Computed values

With PBEsol, we obtain for K2Mg3GeP4 [C222] an elastic Debye temperature θD of 270.1 K. With r2SCAN, we obtain for half-Heusler BiRhTi a mean force-constant self-term for Ti of 126 N/m, a mean force-constant self-term for Rh of 179 N/m and a mean force-constant self-term for Bi of 190 N/m. With r2SCAN, we obtain for In4Ag4Ca3 [No. 71] a PDOS(EF) of calcium 3d orbitals per eV per atom of Ca of 0.45, a PDOS(EF) of silver 4d orbitals per eV per atom of Ag of 0.043, a PDOS(EF) of indium 5s orbitals per eV per atom of In of 0.071 and a PDOS(EF) of indium 5p orbitals per eV per atom of In of 0.47. Calculations on Sn2Mg2As3P [No. 5] with HSE06 + spin-orbit coupling yield an intrinsic Seebeck coefficient along the direction of highest electrical conductivity at 900 K of -442 μV K⁻¹, an intrinsic Seebeck coefficient along the second most conductive axis at 900 K of -542 μV K⁻¹ and an intrinsic thermopower along the third most conductive direction at 900 K of -596 μV K⁻¹. Calculations on PbCdLi2O4 [No. 121] with r²SCANh yield a calculated lowest direct bandgap of 1.986 eV. With r2SCAN, we obtain for TiRhCa2O6 [No. 14] an elastic tensor component C44 of 99.6 GPa, an elastic tensor component C55 of 81.2 GPa, an elastic tensor component C66 of 98.2 GPa, an elastic tensor component C15 of -2.0 GPa, an elastic tensor component C25 of -6.4 GPa and an elastic tensor component C35 of 10.1 GPa. With r2SCAN, we obtain for ZnAu6Ni [No. 123] a resistivity × MFP, worst axis of 11.0 ×10⁻¹⁶ Ω m² and a charge-current spin polarization Pj of 10 %. Calculations on GaAg2BO4 [No. 82] with r2SCAN yield a constant-volume specific heat capacity at 298 K of 0.401 J/g·K.